Within r2SCAN+rVV10, Ag4Ba2GeSb3 [P-4m2, #115] is found to have a Fermi-level DOS including spin-orbit effects of 0.33 per eV per atom. Within r2SCAN, CuAsSe [Pnma, #62] is found to have a D_calc of 5.62 g/cm³, an energy relative to competing phases of -33 meV per atom, a cohesive energy per atom of 3.27 eV atom⁻¹ and a total DOS at the Fermi energy of 0.09 per eV per atom. Measurements on CuAsSe (Pbcn) find a density of 5.5 g/cm³ (single crystal, measured density). CeBaN2 [P6_3/mmc, #194] was studied in r2SCAN, where its elastic stiffness C11 equals 187 GPa, its elastic stiffness C12 equals 105 GPa, its elastic stiffness C13 equals 57.8 GPa, its elastic stiffness C33 equals 209 GPa and its elastic stiffness C44 equals 33.7 GPa. Neutral Vac_{Cu} in L1₁-ordered CuPt (Cu-rich growth conditions) was studied in r2SCAN, where its formation energy equals 1.03 eV.